Crystal; Symmetry; Functional; Volume [Å³/atom]
KSc(SO4)2; C2/m; r2SCAN meta-GGA; 14.8
tetragonal MgTi; P4/nmm, #129; r2SCAN meta-GGA; 19.6